Calculated properties

PbTbCuSe3 (Pnma) was studied in DFT (r2SCAN), where its hole effective mass along the b axis equals 0.53 m_e, its a-axis hole effective mass equals 1.8 m_e and its m_h* along c equals 2.1 m_e. Within DFT (r2SCAN), MgPd2Al3 (P6/mmm, hexagonal) is found to have an atomic volume of 17 Å^3/atom. TaMo2S5Te (P3m1) was studied in rev-vdW-DF2, where its atomic volume equals 19 Å^3/atom. V2Mo6Al (C2/m, monoclinic) was studied in DFT (r2SCAN), where its unscreened free-carrier plasma energy ħω_p equals 3.36 eV, its lowest principal unscreened plasma frequency equals 2.89 eV, its lowest plasmon excitation energy equals 15.96 eV, its localised surface plasmon Q factor (−ε_1/ε_2) for 633 nm light equals 0.04, its absorptance averaged over the solar spectrum in the opaque limit equals 35 % and its visible light transmission (VLT) through a 10 nm film equals 13 %. Within DFT (r2SCAN), La2Zn4GaGe3 (P-4m2, tetragonal) is found to have a plasma frequency of 4.04 eV, an RMS Fermi velocity of 8.02 ×10⁵ m/s, a ρλ of 26.0 ×10⁻¹⁶ Ω m², a minimum unscreened plasma frequency of 2.04 eV, a max. plasma freq. of 4.73 eV and a ρλ product along the best axis of 19.7 ×10⁻¹⁶ Ω m². a film of tetragonal HfSiS(001) on hexagonal TaS2(0001) was studied in r²SCAN+rVV10, where its work of separation W_sep equals 0.38 J/m², its minimum distance across the interface d_min equals 3.24 Å and its interfacial contact potential equals -1.38 eV. Within r²SCAN+U, brownmillerite (Ca2FeAlO5) (300 K) is found to have a phononic part of the thermal conductivity for heat flow along the crystallographic a axis of 2.3 W/m·K, a lattice thermal conductivity along the b axis of 2.8 W/m·K and a phonon thermal conductivity parallel to c of 3.3 W/m·K. RbBa2IrO4 (I4/mmm, tetragonal) was studied in DFT (r2SCAN), where its closest Ir–O contact distance equals 1.96 Å, its closest Rb–O contact distance equals 2.58 Å and its closest Ba–O contact distance equals 2.91 Å. Within DFT (r2SCAN), Sr10Nb5O14N5 (C2/m) is found to have a bulk modulus B of 127 GPa. Within r²SCAN+rVV10, a film of rock-salt TbTe(100) on cubic AgCl(100) (remark: this method failed a lab check: work of separation) is found to have a work of separation W_sep of 1.06 J/m². Within r²SCAN+rVV10, Ti4Te5 (C2/m, monoclinic) is found to have a D_calc of 6.28 g/cm^3, an E_compound − E_competing phases of 14 meV/atom, a cohesive energy E_c of 4.43 eV/atom and a density of states at the Fermi level of 0.41 per eV per atom. ScZrFeRh (P4mm, tetragonal) was studied in DFT (r2SCAN), where its absolute value of the nuclear quadrupole coupling constant of zirconium equals 1.72 MHz, its highest NQR transition frequency for Zr equals 0.480 MHz, its V_zz(Fe) equals 1.38 ×10²¹ V/m², its electric field gradient asymmetry η at the iron nucleus equals 0.23, its V_zz(Rh) equals 1.57 ×10²¹ V/m² and its electric field gradient asymmetry η at the rhodium nucleus equals 0.53.